Q: What does HSE give for GaAlB2As4 in Amm2, #38?
A: The unit cell volume is 287.1 Å³ and the number of formula units Z is 2.

Q: What does PET-OMat-S (machine-learned potential) give for Ag2CdSiTe4 in I-4, #82?
A: The unit cell volume is 519.3 Å³ and the number of atoms in the cell is 16.

Q: What does r2SCAN+rVV10 give for rock-salt gadolinium bismuthide?
A: The unit cell volume is 255.4 Å³ and the number of atoms in the cell is 8.

Q: What does GGA-PBE give for K6Na3MnSb4 in P63/mmc?
A: The unit cell volume is 969.9 Å³ and the number of formula units Z is 2.

Q: What does r2SCANh give for Lu15ScO16Se8 in Cm?
A: The unit cell volume is 1286 Å³, the number of formula units Z is 2 and the volume per atom is 16.08 Å³.

Q: What does r2SCAN+U give for In3NpCl7 in Cm?
A: The unit cell volume is 688.8 Å³ and the number of atoms in the cell is 22.

Q: What does GGA-PBEsol give for Mg2Zn2SeTe3 in P-4m2, #115?
A: The unit cell volume (8 atoms) is 232.0 Å³ and the volume per atom is 29.00 Å³.

Q: What does r²SCAN give for TiNb3Ru6Al2 in P-3m1, #164?
A: The unit cell volume (12 atoms) is 177.0 Å³ and the volume per atom is 14.75 Å³.